DFT results

| compound | space group | method | elastic constant (C11) [GPa] | elastic constant (C12) [GPa] | elastic constant (C13) [GPa] | elastic constant (C22) [GPa] | elastic constant (C23) [GPa] | elastic constant (C33) [GPa] |
|---|---|---|---|---|---|---|---|---|
| NaScP2S6 | Fdd2 | r²SCAN | 15.4 | 11.1 | 11.2 | 27.1 | 14.9 | 62.8 |